1. BaCaO4 [Cmmm], 1 + 1 superlattice: HSE theoretical density 4.570 g/cm³, average nearest-neighbor distance 1.862 Å, a-axis lattice constant 5.100 Å, length of lattice vector b 6.746 Å, lattice parameter c 5.099 Å, mean Ba–neighbor distance (10 nearest neighbors) 2.651 Å
2. orthorhombic NaPF6·H2O [Pnna]: r²SCAN theoretical density 2.50 g/cm³; vs observed: NaPF6(H2O) (phase not stated): density 2.369 g/cm³ (292 K)
3. amorphous Si47La33Sr20 oxide: a learned potential mass per unit volume 4.300 g/cm³, number density 66.417 atoms/nm³, cation coordination number (average) 5.698
4. orthorhombic RbCuMnS2 [Cmme]: r²SCAN theoretical density 4.16 g/cm³, E_hull (compound itself excluded from the hull) 6 meV atom⁻¹, cohesive energy Ec 3.79 eV per atom
5. tetragonal Y3Cu [P4/mmm]: r²SCAN theoretical density 5.036 g/cm³, average nearest-neighbor distance 3.120 Å, a-axis lattice constant 3.488 Å, lattice parameter c 8.952 Å, mean distance between the copper site and the 8 closest atoms 2.998 Å
6. monoclinic La4ZrN5 [C2/m]: r²SCAN theoretical density 7.01 g/cm³, E_hull (compound itself excluded from the hull) 25 meV atom⁻¹, cohesive energy Ec 6.13 eV per atom, Fermi-level density of states 0.18 per eV per atom
7. orthorhombic La3Ni4P4 [Immm]: r2SCAN+rVV10 theoretical density 6.83 g/cm³, E_hull (compound itself excluded from the hull) 28 meV atom⁻¹, cohesive energy Ec 5.42 eV per atom, Fermi-level density of states 0.44 per eV per atom
8. orthorhombic RaSiSe3 [Pnma]: r²SCAN theoretical density 5.52 g/cm³, cohesive energy Ec 4.02 eV per atom
9. amorphous As16Si9Se45Te30: a learned potential mass per unit volume 4.447 g/cm³, number density 30.319 atoms/nm³, mean coordination number 2.386
10. monoclinic MnPt2Ni8 [C2/m]: GGA-PBEsol theoretical density 12.01 g/cm³, average nearest-neighbor distance 2.465 Å, a-axis lattice constant 12.89 Å, length of lattice vector b 3.587 Å, lattice parameter c 5.685 Å, lattice parameter β (conventional cell) 105.8 degrees
11. monoclinic ordered Mg0.5Cd0.5Se [Cm]: HSE theoretical density 4.427 g/cm³, average nearest-neighbor distance 2.596 Å, a-axis lattice constant 7.405 Å, length of lattice vector b 12.82 Å, lattice parameter c 7.412 Å, lattice parameter β (conventional cell) 109.6 degrees
12. orthorhombic CuBS2 [C222]: r²SCAN theoretical density 4.08 g/cm³, E_hull (compound itself excluded from the hull) 41 meV atom⁻¹, cohesive energy Ec 4.40 eV per atom